DFT results

compound, space group, functional, remark, bulk/shear modulus ratio, P-wave velocity VP [km s⁻¹], transverse speed of sound [km s⁻¹], average speed of sound [km s⁻¹], TD [K], "κph,min [W m-1 K-1]"
Ba3SiO, Pnma, r2SCAN+rVV10, -, 1.85, 3.84, 2.15, 2.40, 229, 0.47
Sc4Ni3Pt, R-3m, DFT (r2SCAN), "metallic, and in good metals electrons carry most of the heat", 2.62, 5.15, 2.59, 2.90, 342, 0.90
Ti3Mn2Ir, P4/mmm, DFT (r2SCAN), "metallic, and in good metals electrons carry most of the heat", 2.26, 5.54, 2.92, 3.27, 407, 1.1
Hf3Ni8Ga, R3m, DFT (r2SCAN), "metallic, and in good metals electrons carry most of the heat", 2.40, 5.11, 2.64, 2.96, 374, 1.0
AgGaSiSe4, I-4, r2SCAN+rVV10, -, 2.28, 3.55, 1.86, 2.08, 213, 0.47
Gd3ZrO, Pm-3m, DFT (r2SCAN), "metallic, and in good metals electrons carry most of the heat", 1.69, 3.76, 2.16, 2.40, 249, 0.55
Ta3Ga2N, P4132, DFT (r2SCAN), "metallic, and in good metals electrons carry most of the heat", 2.02, 5.28, 2.88, 3.21, 395, 1.0
Ca2LaNi6Zn9, P6/mmm, DFT (r2SCAN), "metallic, and in good metals electrons carry most of the heat", 2.43, 4.69, 2.42, 2.71, 323, 0.85
Hf2Pt2AlSb, I-42d, DFT (r2SCAN), -, 2.13, 4.51, 2.42, 2.71, 294, 0.70
AgGeS2, Pmn21, DFT (r2SCAN), "metallic, and in good metals electrons carry most of the heat", 3.11, 3.82, 1.81, 2.04, 218, 0.53
AgIn2S4, Fd-3m, DFT (r2SCAN), "metallic, and in good metals electrons carry most of the heat", 6.97, 4.15, 1.44, 1.64, 172, 0.49
Y2Mo4O15, P21/c, DFT (r2SCAN), -, 1.64, 4.61, 2.67, 2.97, 351, 0.88